DFT results

When Cs2VCl6 (space group I4/mmm, #139) is calculated with r2SCAN+U+rVV10, the hole mass (in the ab plane) is 5.2 m_e and the hole mass (along c) is 7.1 m_e.
We ran r2SCAN+U on Ca2AlCrO5 (space group Ima2) and found that its hole mass (along b) is 2.1 m_e and its hole mass (along c) is 2.1 m_e.
When Tl2Cr2TeSe6 (space group C2/m) is calculated with r2SCAN+rVV10, the hole mass (at 7° from [101]) is 0.19 m_e, the hole mass (along b) is 1.4 m_e and the hole mass (at 17° from [10−1]) is 1.5 m_e.
When LiZnPO4 (space group Pna21) is calculated with DFT-r2SCAN, the hole mass (along a) is 2.5 m_e, the hole mass (along c) is 5.4 m_e and the hole mass (along b) is 12 m_e.
We ran DFT-r2SCAN on SrBiO3 (space group C2/m, #12) and found that its hole mass (along b) is 0.57 m_e, its hole mass (at 5° from c) is 0.68 m_e and its hole mass (at 5° from the normal to the bc plane) is 6.2 m_e.
We ran DFT-r2SCAN on magnesium aluminum oxide (space group Imma, #74) and found that its hole mass (along a) is 0.73 m_e, its hole mass (along c) is 5.1 m_e and its hole mass (along b) is 18 m_e.
We ran DFT-r2SCAN on Cu2CdSiS4 (space group Pmn2_1, #31) and found that its hole mass (along a) is 0.59 m_e, its hole mass (along c) is 2.0 m_e and its hole mass (along b) is 2.7 m_e.
When Rb2H2Cl3F (space group Fmm2, #42) is calculated with DFT-r2SCAN, the hole mass (along b) is 0.65 m_e, the hole mass (along c) is 7.8 m_e and the hole mass (along a) is 16 m_e.
We ran r2SCAN+rVV10 on C4H10Cl2N2NiO2 (space group P2_1/c, #14) and found that its hole mass (at 2° from c) is 5.0 m_e, its hole mass (along b) is 5.8 m_e and its hole mass (at 2° from the normal to the bc plane) is 46 m_e.
When RbKNa2O2 (space group P-3m1, #164) is calculated with DFT-r2SCAN, the hole mass (in the ab plane) is 4.8 m_e and the hole mass (along c) is 3.0 m_e.
We ran DFT-r2SCAN on CaZrN2 (space group R-3m, #166) and found that its hole mass (in the ab plane) is 0.43 m_e and its hole mass (along c) is 0.97 m_e.
We ran DFT-r2SCAN on CaBiRuO6 (space group P-31c, #163) and found that its hole mass (in the ab plane) is 2.1 m_e and its hole mass (along c) is 12 m_e.
When C9H16B9CoP2 (space group P-1, #2) is calculated with r2SCAN+rVV10, the hole mass (at 3° from c) is 4.5 m_e, the hole mass (at 4° from a) is 13 m_e and the hole mass (at 4° from the normal to the ac plane) is 24 m_e.
We ran r2SCAN+rVV10 on C4H2N5O6Rb (space group Pc) and found that its hole mass (at 18° from the normal to the bc plane) is 8.1 m_e and its hole mass (along b) is 15 m_e.
We ran r2SCAN+rVV10 on C17H15BrO4 (space group P-1, #2) and found that its hole mass (at 12° from [110]) is 3.3 m_e and its hole mass (at 12° from [1−1−1]) is 30 m_e.
When KCaSiO3(OH) (space group P2_1, #4) is calculated with DFT-r2SCAN, the hole mass (along [101]) is 1.2 m_e and the hole mass (along [10−1]) is 2.9 m_e.